Calculations on hexagonal diamond Si [P63/mmc, no. 194] with HSE06 with spin–orbit coupling yield a undoped carriers of each sign (600 K) of 4.6e+15 per cm³ and a undoped carriers of each sign (900 K) of 2.1e+17 per cm³.

With HSE06 with spin–orbit coupling, we obtain for SnSe2 [Fd-3m] a undoped carriers of each sign (600 K) of 2.5e+16 per cm³ and a undoped carriers of each sign (900 K) of 9.4e+17 per cm³.

With HSE06 with spin–orbit coupling, we obtain for SiS [Cmc21, no. 36] a undoped carriers of each sign (600 K) of 1.4e+16 per cm³ and a undoped carriers of each sign (900 K) of 3.8e+17 per cm³.

Calculations on ScWN3 [R3c, no. 161] with r²SCAN with spin–orbit coupling yield a undoped carriers of each sign (900 K) of 2e+16 per cm³.

With HSE06, we obtain for ErPdP [Pnma, no. 62] a undoped carriers of each sign (300 K) of 1.2e+19 per cm³, a undoped carriers of each sign (600 K) of 3.4e+19 per cm³ and a undoped carriers of each sign (900 K) of 6.3e+19 per cm³.

Calculations on BaVN2 [Cmce] with r²SCAN with spin–orbit coupling (remark: The undoped crystal's own electrons and holes change the coefficient by 10 μV/K or more up to 10¹⁸ per cm³ at 300 K, up to 10²⁰ at 600 K and up to 10²¹ at 900 K, and the second set's often at heavier doping and lower temperature too. Those values, of which some even have their sign reversed, hang on the gap, and on giving electrons and holes the same relaxation time. r2SCAN usually makes a gap too narrow) yield a undoped carriers of each sign (300 K) of 2.9e+17 per cm³, a undoped carriers of each sign (600 K) of 2.5e+19 per cm³ and a undoped carriers of each sign (900 K) of 1.6e+20 per cm³.

With HSE06 with spin–orbit coupling, we obtain for CaCdGe [P-62m] a undoped carriers of each sign (300 K) of 4.4e+19 per cm³, a undoped carriers of each sign (600 K) of 6.1e+19 per cm³ and a undoped carriers of each sign (900 K) of 9.5e+19 per cm³.

Calculations on CaMgSi [Pnma, no. 62] with r²SCAN with spin–orbit coupling (remark: The undoped crystal's own electrons and holes change the coefficient by 10 μV/K or more up to 10¹⁸ per cm³ at 300 K, up to 10¹⁹ at 600 K and up to 10²⁰ at 900 K, and the second set's often at heavier doping and lower temperature too. Those values, of which some even have their sign reversed, hang on the gap, and on giving electrons and holes the same relaxation time. r2SCAN usually makes a gap too narrow. HSE06 gives these bands a gap of 0.29 eV) yield a undoped carriers of each sign (300 K) of 8.2e+17 per cm³, a undoped carriers of each sign (600 K) of 1.2e+19 per cm³ and a undoped carriers of each sign (900 K) of 4.1e+19 per cm³.

With HSE06 with spin–orbit coupling, we obtain for Cu4SnP10 [R3m, no. 160] a undoped carriers of each sign (600 K) of 1.2e+15 per cm³ and a undoped carriers of each sign (900 K) of 1e+17 per cm³.

With r²SCAN with spin–orbit coupling, we obtain for CaYAgSe3 [P21/m, no. 11] (remark: The undoped crystal's own electrons and holes change the coefficient by 10 μV/K or more up to 10¹⁸ per cm³ at 900 K, and the second set's often at heavier doping and lower temperature too. Those values hang on the gap, and on giving electrons and holes the same relaxation time. r2SCAN usually makes a gap too narrow. HSE06 gives these bands a gap of 1.52 eV) a undoped carriers of each sign (600 K) of 1.9e+15 per cm³ and a undoped carriers of each sign (900 K) of 1.1e+17 per cm³.

Calculations on orthorhombic Bi2Se3 with r²SCAN with spin–orbit coupling (remark: The undoped crystal's own electrons and holes change the coefficient by 10 μV/K or more up to 10¹⁸ per cm³ at 600 K and up to 10¹⁹ at 900 K, and the second set's often at heavier doping and lower temperature too. Those values, of which some even have their sign reversed, hang on the gap, and on giving electrons and holes the same relaxation time. r2SCAN usually makes a gap too narrow. HSE06 gives these bands a gap of 0.99 eV) yield a undoped carriers of each sign (600 K) of 8.2e+16 per cm³ and a undoped carriers of each sign (900 K) of 2.1e+18 per cm³.

With r²SCAN with spin–orbit coupling, we obtain for Zn2P2Se6 [R-3] a undoped carriers of each sign (900 K) of 2.1e+15 per cm³.

Calculations on CdSnAsP [Cc, no. 9] with HSE06 with spin–orbit coupling yield a undoped carriers of each sign (600 K) of 4.4e+15 per cm³ and a undoped carriers of each sign (900 K) of 1.1e+17 per cm³.

Calculations on Pt3Si [C2/m] with r²SCAN with spin–orbit coupling (remark: The undoped crystal's own electrons and holes change the coefficient by 10 μV/K or more up to 10²¹ per cm³ at 300 K, up to 10²¹ at 600 K and up to 10²¹ at 900 K, and the second set's often at heavier doping and lower temperature too. Those values hang on the overlap, and on giving electrons and holes the same relaxation time) yield a undoped carriers of each sign (300 K) of 5.2e+20 per cm³, a undoped carriers of each sign (600 K) of 6.3e+20 per cm³ and a undoped carriers of each sign (900 K) of 8.3e+20 per cm³.

Calculations on costibite (CoSbS) with r²SCAN with spin–orbit coupling (remark: The undoped crystal's own electrons and holes change the coefficient by 10 μV/K or more up to 10²⁰ per cm³ at 300 K, up to 10²⁰ at 600 K and up to 10²⁰ at 900 K, and the second set's often at heavier doping and lower temperature too. Those values, of which some even have their sign reversed, hang on the overlap, and on giving electrons and holes the same relaxation time. r2SCAN can close a real gap. HSE06 gives these bands a gap of 0.58 eV) yield a undoped carriers of each sign (300 K) of 4.2e+19 per cm³, a undoped carriers of each sign (600 K) of 9.9e+19 per cm³ and a undoped carriers of each sign (900 K) of 1.9e+20 per cm³.

With r²SCAN with spin–orbit coupling, we obtain for skippenite (Bi2TeSe2) [R-3m] (remark: The undoped crystal's own electrons and holes change the coefficient by 10 μV/K or more up to 10¹⁹ per cm³ at 300 K, up to 10²⁰ at 600 K and up to 10²⁰ at 900 K, and the second set's often at heavier doping and lower temperature too. Those values, of which some even have their sign reversed, hang on the gap, and on giving electrons and holes the same relaxation time. r2SCAN usually makes a gap too narrow. HSE06 gives these bands a gap of 0.19 eV) a undoped carriers of each sign (300 K) of 5.9e+17 per cm³, a undoped carriers of each sign (600 K) of 6.5e+18 per cm³ and a undoped carriers of each sign (900 K) of 2.4e+19 per cm³.

Calculations on Pd5GaP [P4/mmm] with r²SCAN with spin–orbit coupling (remark: The undoped crystal's own electrons and holes change the coefficient by 10 μV/K or more up to 10²⁰ per cm³ at 300 K, up to 10²¹ at 600 K and up to 10²¹ at 900 K, and the second set's often at heavier doping and lower temperature too. Those values, of which some even have their sign reversed, hang on the overlap, and on giving electrons and holes the same relaxation time. r2SCAN can close a real gap) yield a undoped carriers of each sign (300 K) of 1.7e+21 per cm³, a undoped carriers of each sign (600 K) of 1.7e+21 per cm³ and a undoped carriers of each sign (900 K) of 1.8e+21 per cm³.

With r²SCAN with spin–orbit coupling, we obtain for BiZnO3 [R3, no. 146] (remark: The undoped crystal's own electrons and holes change the coefficient by 10 μV/K or more up to 10¹⁸ per cm³ at 600 K and up to 10¹⁹ at 900 K, and the second set's often at heavier doping and lower temperature too. Those values, of which some even have their sign reversed, hang on the gap, and on giving electrons and holes the same relaxation time. r2SCAN usually makes a gap too narrow. HSE06 gives these bands a gap of 1.46 eV) a undoped carriers of each sign (600 K) of 1.3e+17 per cm³ and a undoped carriers of each sign (900 K) of 3.3e+18 per cm³.

With HSE06 with spin–orbit coupling, we obtain for Ba2AlTe4 [P21/m, no. 11] a undoped carriers of each sign (300 K) of 1.8e+21 per cm³, a undoped carriers of each sign (600 K) of 1.8e+21 per cm³ and a undoped carriers of each sign (900 K) of 1.8e+21 per cm³.

With r²SCAN with spin–orbit coupling, we obtain for NaCu2NbS4 [Ama2, no. 40] a undoped carriers of each sign (900 K) of 4.8e+15 per cm³.

Calculations on Tl2PbZrS4 [C2/c, no. 15] with r²SCAN with spin–orbit coupling (remark: The undoped crystal's own electrons and holes change the coefficient by 10 μV/K or more up to 10¹⁸ per cm³ at 900 K, and the second set's often at heavier doping and lower temperature too. Those values hang on the gap, and on giving electrons and holes the same relaxation time. r2SCAN usually makes a gap too narrow. HSE06 gives these bands a gap of 1.19 eV) yield a undoped carriers of each sign (600 K) of 2.5e+15 per cm³ and a undoped carriers of each sign (900 K) of 1e+17 per cm³.

With r²SCAN with spin–orbit coupling, we obtain for tetragonal LaBiOS2 (remark: The undoped crystal's own electrons and holes change the coefficient by 10 μV/K or more up to 10¹⁸ per cm³ at 600 K and up to 10¹⁹ at 900 K, and the second set's often at heavier doping and lower temperature too. Those values, of which some even have their sign reversed, hang on the gap, and on giving electrons and holes the same relaxation time. r2SCAN usually makes a gap too narrow. HSE06 gives these bands a gap of 0.68 eV) a undoped carriers of each sign (300 K) of 2.6e+15 per cm³, a undoped carriers of each sign (600 K) of 7e+17 per cm³ and a undoped carriers of each sign (900 K) of 5.9e+18 per cm³.

Calculations on Cs3Bi [Fm-3m, no. 225] with r²SCAN with spin–orbit coupling (remark: The undoped crystal's own electrons and holes change the coefficient by 10 μV/K or more up to 10¹⁸ per cm³ at 600 K and up to 10¹⁹ at 900 K, and the second set's often at heavier doping and lower temperature too. Those values, of which some even have their sign reversed, hang on the gap, and on giving electrons and holes the same relaxation time. r2SCAN usually makes a gap too narrow. HSE06 gives these bands a gap of 0.54 eV) yield a undoped carriers of each sign (600 K) of 9e+16 per cm³ and a undoped carriers of each sign (900 K) of 1.3e+18 per cm³.

With r²SCAN with spin–orbit coupling, we obtain for BaSr2Te3 [P-3m1, no. 164] a undoped carriers of each sign (900 K) of 1.5e+15 per cm³.

Calculations on Ca3P4 [Fdd2, no. 43] with r²SCAN with spin–orbit coupling (remark: The undoped crystal's own electrons and holes change the coefficient by 10 μV/K or more up to 10¹⁹ per cm³ at 900 K, and the second set's often at heavier doping and lower temperature too. Those values hang on the gap, and on giving electrons and holes the same relaxation time. r2SCAN usually makes a gap too narrow. HSE06 gives these bands a gap of 1.47 eV) yield a undoped carriers of each sign (600 K) of 8.8e+15 per cm³ and a undoped carriers of each sign (900 K) of 5.5e+17 per cm³.

Calculations on MoSb2O6 [P-1] with r²SCAN with spin–orbit coupling yield a undoped carriers of each sign (900 K) of 7.8e+15 per cm³.

With HSE06 with spin–orbit coupling, we obtain for Ag2ZnGeTe4 [I-4, no. 82] a undoped carriers of each sign (600 K) of 1.6e+16 per cm³ and a undoped carriers of each sign (900 K) of 4.5e+17 per cm³.